Simulation summary

We ran DFT-r2SCAN on the (110) surface of PuSb (Fm-3m) (10.9 Å film) (remark: doubtful: the cell isn't fully relaxed) and found that its work function Φ is 3.77 eV.
When tetragonal HfSc3N4 (No. 139) is calculated with G₀W₀@r²SCAN, the G0W0 quasiparticle lifetime of electrons 2 eV above the Fermi level is 6.4 fs, the electron IMFP at 2 eV (G0W0) is 5.3 nm and the electron IMFP at 5 eV (G0W0) is 0.9 nm.